* Ca4BiAsO (I4mm): HSE06 + spin-orbit coupling undoped Seebeck coefficient (c, 600 K) -409 μV/K, undoped Seebeck coefficient (c, 900 K) -324 μV/K
* CaRh2Sn2 (Fmmm): PBEsol+DMFT largest lasting moment of a d shell in the paramagnet 0.039 μB, largest instantaneous moment of a d shell 1.136 μB, mass enhancement of the quasiparticles 1.068
* Zr6NbAu (I4/mmm): DFT-r2SCAN shear modulus 35.3 GPa, Young's modulus 95.5 GPa, Poisson ratio 0.35, density 8.10 g/cm³, hydrostatic bulk modulus 108 GPa, universal anisotropy index 0.81
* double perovskite Ca2FeSbO6, T = 600 K: r2SCAN+U median free path (heat carriers) 17 nm, median speed (heat carriers) 3.8 km/s, median lifetime (heat carriers) 3.5 ps
* MgCo (Fd-3m), Mn-for-Co substitution (Mn_{Co}) (site 1 of 2), substitution level 1/12: DFT (LDA) density of states within about 0.4 eV of the Fermi level 1.025 states/eV per atom, spin polarisation near the Fermi level 5.66 %, largest spin moment on one atom 1.985 μB
* Sc23VO32 (P4/mmm), wavelength: 633, thickness: 10: r2SCAN, for the best-conducting or the mean polarisation energy of the lowest plasmon for the best-conducting or the mean polarisation 1.60 eV
* Ti6CN5 (P-3m1): PET-OMat-S (machine-learned potential) bulk modulus 268 GPa
* AgPbBiF6 (P-31c): DFT-HSE06 theoretical band gap 4.6 eV
* Ba2CrTaS6 (R-3m): DFT-r2SCAN (remark: has imaginary modes; without LO-TO splitting) highest zone-center phonon frequency 449 cm-1
* RbTi2O4 (C2/m): DFT-r2SCAN largest atomic moment 0.19 μB, magnetisation 0.00 T, lead of parallel spins over the best other order -32.5 meV per magnetic atom
* La3Al2VO9 (C2/m): r2SCAN+U volume 11 Å³/atom
* Mg3HfPt4 (Pmma), (100) surface: DFT-r2SCAN surface energy 1.4 J/m2